Simulation summary

Calculations on InNiO$_{3}$ in Pnma, orthorhombic with r²SCAN+U yield a nickel electric field gradient (V$_{zz}$) of 0.55 ×10²¹ V/m², an EFG asymmetry parameter η at the Ni site of 0.72, an abs(C$_{Q}$) for Ni of 2.15 MHz, a highest-frequency Ni NQR line of 1.17 MHz, an indium electric field gradient (V$_{zz}$) of -8.31 ×10²¹ V/m² and an EFG asymmetry parameter η at the In site of 0.95.
Calculations on CsPb3Cl7 in C2/m with r²SCAN+rVV10 yield a cesium electric field gradient (V$_{zz}$) of -9.48 ×10²¹ V/m², an EFG asymmetry parameter η at the Cs site of 0.26, an abs(C$_{Q}$) for Cs of 0.786 MHz and a highest-frequency Cs NQR line of 0.167 MHz.
With r²SCAN, we obtain for Y2Rh2Ga in Immm an yttrium electric field gradient (V$_{zz}$) of -5.19 ×10²¹ V/m², an EFG asymmetry parameter η at the Y site of 0.61, a rhodium electric field gradient (V$_{zz}$) of -14.0 ×10²¹ V/m², an EFG asymmetry parameter η at the Rh site of 0.87, a gallium electric field gradient (V$_{zz}$) of 11.0 ×10²¹ V/m² and an EFG asymmetry parameter η at the Ga site of 0.61.
Calculations on Ga$_{6}$Pt$_{7}$Sc$_{4}$ in Im$\bar{3}$m, cubic with r²SCAN yield a scandium electric field gradient (V$_{zz}$) of 6.67 ×10²¹ V/m², an EFG asymmetry parameter η at the Sc site of 0.00, an abs(C$_{Q}$) for Sc of 35.5 MHz, a highest-frequency Sc NQR line of 7.61 MHz, a gallium electric field gradient (V$_{zz}$) of -1.87 ×10²¹ V/m² and an EFG asymmetry parameter η at the Ga site of 0.00.